Simulation summary

1. Ag16Be8SnSi7Te32 in I-4: HSEsol total magnetic moment per formula unit 0.00 μB
2. AgBiOTe in P4/nmm: r2SCAN+rVV10 magnetic moment per formula unit 0.00 μB
3. CaCuSi2 in Cmcm: DFT (r2SCAN) net magnetisation per formula unit 0.00 μ_B
4. SnNb3S6 in P6_322: DFT (r2SCAN) magnetic moment 0.00 μB per formula unit